{"formula": "Cr1 Cu1 O6 Te1", "sg": "P42nm", "xc": "r2SCAN meta-GGA", "Cu local moment [μ_B]": -0.94, "Cr local moment [μ_B]": 2.14}
{"formula": "Mn5FeO12", "sg": "C2/m", "xc": "r2SCAN+U+rVV10", "Fe local moment [μ_B]": 2.00}
{"formula": "Ba3 N1 Sn1", "sg": "P63/mmc", "xc": "r2SCAN+rVV10", "Sn local moment [μ_B]": 0.38, "N local moment [μ_B]": 0.08}
{"formula": "Li1 Mn1 S4 U1", "sg": "Imma", "xc": "r2SCAN meta-GGA", "Mn local moment [μ_B]": 4.27, "U local moment [μ_B]": 1.36}